DFT results

## MgCa3BaTe5 (space group Cm)
PBEsol results
average volume per atom: 32.1 Å³/atom